First-principles data

When amorphous W$_{62}$Zr$_{21}$N$_{17}$ (at.%) is calculated with r2SCAN (remark: a learned potential made the glass; some cells are partly ordered; not converged), the Seebeck coefficient (300 K) is -0.5 μV/K.
We ran r2SCAN on amorphous Ti$_{58}$Mo$_{24}$W$_6$Si$_{12}$ (at.%) (remark: a learned potential made the glass; not converged) and found that its Seebeck coefficient (300 K) is 0.1 μV/K.
When amorphous Zr$_{63}$Ti$_{27}$Al$_{10}$ (at.%) is calculated with r2SCAN (remark: a learned potential made the glass; not converged), the Seebeck coefficient (300 K) is 2.1 μV/K.
When amorphous Zr$_{79}$Si$_{21}$ (at.%) is calculated with r2SCAN (remark: a learned potential made the glass; not converged), the Seebeck coefficient (300 K) is 1.3 μV/K.
When amorphous Pd40Cu30P20Ni10 is calculated with r2SCAN (remark: a learned potential made the glass; not converged), the Seebeck coefficient (300 K) is 5.5 μV/K.